Calculated properties

CuAu-ordered InAlAs2 (space group P-4m2) was studied in r2SCAN+rVV10 with HSE06 band edges, where its Fermi-level limit for hole doping measured upward from the top of the valence band equals -0.42 eV and its depth of the n-type pinning level below E_C equals -0.43 eV.
Ca2Cu3Si2 (space group C2/m) was studied in DFT-r2SCAN, where its average QTAIM atomic volume of Ca equals 14.3 Å3, its average QTAIM atomic volume of Cu equals 17.8 Å3 and its average QTAIM atomic volume of Si equals 20.9 Å3.